Computed values

According to DFT-r2SCAN, Be3SSe3Zn in Pmn21, No. 31 has a density of 4.23 g/cm³, an energy above competing phases of 34 meV/atom and a cohesive energy of 3.88 eV/atom. According to DFT (LDA), N4Ti5 in I4/m, No. 87 has a density of states within about 0.2 eV of the Fermi level of 0.551 states/eV per atom.